With MACE-MPA-0 (machine-learned potential), we obtain for monoclinic Mg$_{2}$CdHgSe$_{4}$ (Pm) (+1.5% equibiaxial strain in (100)) an elastic strain energy of 2.208 meV atom⁻¹ and an average of the two in-plane principal stresses (tension taken as positive) of 0.767 GPa.

With DFT (r2SCAN), we obtain for tetragonal BaSr$_{2}$AlO (P4/mmm) (at the lattice parameters of BaSr$_{2}$InO) a bulk resistivity × MFP, c direction of 29.84 10⁻¹⁶ Ω m².

With HSE06 with spin-orbit coupling where it matters, averaged at 300 K, we obtain for tetragonal InSn$_{2}$Br$_{5}$ (I4/mcm) (carriers: holes) an avg. m$_{h}$* at the HSE06 level of 1.03 m_0.

With DFT-PBEsol, we obtain for rhombohedral LaTlS$_{2}$ (R$\bar{3}$m) a Debye temperature (elastic) of 213.3 K.

With DFT (r2SCAN), we obtain for Ca2NiAg (C2/m) an E$_{f}$ of -0.19 eV atom⁻¹.

Calculations on a-Si$_{0.8}$Be$_{0.2}$O$_{1.8}$ in contact with 4H-SiC with dielectric-dependent PBE0 (remark: a learned potential made the glass) yield a calculated band-gap energy of the gate insulator of 9.291 eV.

Calculations on tetragonal Ag$_{2}$ZnSnS$_{4}$ (I$\bar{4}$) with DFT (r2SCAN) yield a calculated lowest direct bandgap of 0.96 eV and a calculated fundamental gap including spin–orbit effects of 0.95 eV.

Calculations on a MoSSe/PtSeTe van der Waals heterostructure with r2SCAN+rVV10 with HSE06 band edges yield a band offset CBM(MoSSe) − CBM(PtSeTe) of 0.0956 eV.

With r2SCAN with HSE06 band edges, we obtain for an Al$_{3}$Mo gate electrode on a-SiO$_{2}$ (remark: a learned potential made the glass; doubtful) a barrier height Φ$_{Bp}$ of 5.29 eV.

Calculations on orthorhombic NbIrB$_{3}$ (Cmcm) with DFT (r2SCAN) yield an E$_{f}$ of -0.53 eV atom⁻¹.

Calculations on monoclinic Rb$_{3}$VO(CO$_{3}$)(O$_{2}$)$_{2}$ (Cm) (for T = 300 K) with DFT (r2SCAN) yield a 100 × F$_{cubic}$/F$_{harmonic}$ at classical thermal displacements of 16.

With r2SCAN+U+rVV10, we obtain for hexagonal MoBr$_{3}$ (P6$_{3}$/mcm) a vibrational Helmholtz free energy at 50 K of 24 meV atom⁻¹, a vibrational Helmholtz free energy at 100 K of 17 meV atom⁻¹, a vibrational Helmholtz free energy at 200 K of -9 meV atom⁻¹, a vibrational Helmholtz free energy at 298 K of -46 meV atom⁻¹, a vibrational Helmholtz free energy at 600 K of -204 meV atom⁻¹ and a vibrational Helmholtz free energy at 1000 K of -472 meV atom⁻¹.

With r2SCAN and r2SCAN+rVV10, we obtain for triclinic SeS$_{2}$ (P1) a maximum polar LO phonon wavenumber of 461 cm⁻¹.

Calculations on Ti2CoRh2CuAl2 (P-4m2) with DFT (r2SCAN) yield a volume per atom of 13.6 A^3/atom.

Calculations on triclinic HfP$_{2}$O$_{7}$ (P$\bar{1}$) with hybrid DFT (HSE06) yield a calculated band gap of 7.32 eV.

With DFT (r2SCAN), we obtain for orthorhombic HfMo$_{5}$ (Cmmm) a volume-normalised absorption cross-section of a small spherical particle in water over 400–700 nm of 10 μm²/μm³ and a volume-normalised absorption cross-section of a small spherical particle in water over 700–1350 nm of 3.8 μm²/μm³.

Calculations on NbRhPt4 (C2/m) with DFT (r2SCAN) yield a bulk modulus B$_{0}$ of 272 GPa.

With DFT (r2SCAN), we obtain for 4H-SiC(0001) with a ZrGe$_{2}$ overlayer an interfacial energy of 1.57 J/m^2.

Calculations on orthorhombic VMo$_{11}$ (Immm) with DFT (r2SCAN) (remark: metallic, and in good metals electrons carry most of the heat) yield a ratio of bulk to shear moduli (K/G) of 2.16, a longitudinal sound velocity of 6.59 km/s, a S-wave velocity V$_{S}$ of 3.53 km/s, a mean acoustic wave velocity of 3.94 km/s, a characteristic Debye temperature Θ of 471 K and a κ$_{min}$ of 1.2 W/mK.

Calculations on tetragonal Mn$_{2}$PdGa$_{8}$ (P4/mmm) with DFT (r2SCAN) yield a bulk modulus B$_{0}$ of 85 GPa.

Calculations on triclinic (COS)$_{3}$(CO$_{2}$)$_{14}$ (P1) with r2SCAN+rVV10 yield a net spin moment of 0.00 μB/atom.

With r2SCAN+rVV10, we obtain for monoclinic Ho(OH)$_{2}$Cl (P2$_{1}$/m) (remark: 4f levels left out) a hull distance of 0.0 meV atom⁻¹ and a density of 5.67 g/cc.

Calculations on ScInAl2N4 (C2/m) with DFT (r2SCAN) yield a lowest zone-centre optic mode frequency (negative when imaginary) of 169.3 cm⁻¹, an average lattice thermal conductivity at 300 K of 13.18 W/mK and a mean κ$_{lat}$ of the monoisotopic crystal at T = 300 K of 13.19 W/mK.

With r2SCAN+rVV10, we obtain for a film of rhombohedral ZnPdF$_{6}$(0001) on rhombohedral Ba$_{3}$As$_{2}$O$_{8}$(0001) a W$_{sep}$ of 1.25 J/m^2, a shortest distance across the interface of 1.90 Å and an interface dipole potential of 4.29 eV.